Calculated properties

Crystal; Space group; Case; Theory; Cleavage energy [J/m²]
hexagonal WSTe; #186; free-standing 2D crystal, number of layers: 3; PBE+D3(BJ); 0.87
rhombohedral GeBi₂S₂Te₂; #160; free-standing 2D crystal, number of layers: 2; LDA; 0.33
monoclinic Sn₃S₂Se₄; #8; free-standing 2D crystal, number of layers: 2; MACE-MPA-0+D3(BJ) (machine-learned potential); 0.38
trigonal PtS₂ (platinum disulfide); #164; free-standing 2D crystal, number of layers: 3; PET-MAD-S 1.6+D3(BJ) (machine-learned potential); 0.50
monoclinic W₂Mo₃S₃Se₇; #8; free-standing 2D crystal, 1-layer; r2SCAN+D3(BJ); 0.44
rhombohedral PbHgSe₂; #160; free-standing 2D crystal, 1-layer; r2SCAN+D3(BJ); 0.29
monoclinic Ga₆TeSe₃S₂; #8; free-standing 2D crystal, number of layers: 3; PET-MAD-S 1.6+D3(BJ) (machine-learned potential); 0.30
rhombohedral NiClI; #160; free-standing 2D crystal, number of layers: 3; LDA; 0.23